Computed values

trigonal As2Cu2MgSr (space group No. 164)
functional: HSE06
remark: doubtful: it includes the strain energy of another functional's geometry
E_form: -0.7 eV per atom